DFT results

AM05 run on Pd3In in Pm-3m finished: frequency of the lowest Γ-point optical mode (negative values denote imaginary frequencies) = 128.2 cm^-1
HSE06 hybrid DFT run on AuZnIn in F-43m finished: frequency of the lowest Γ-point optical mode (negative values denote imaginary frequencies) = 113.8 cm^-1
HSE12s run on Lu3RhNi2 in P4/mmm, at the lattice parameters of Sc3RhNi2 finished: frequency of the lowest Γ-point optical mode (negative values denote imaginary frequencies) = 67.03 cm^-1
HSE06 hybrid DFT run on SrIrZn in P-6m2 finished: frequency of the lowest Γ-point optical mode (negative values denote imaginary frequencies) = 99.96 cm^-1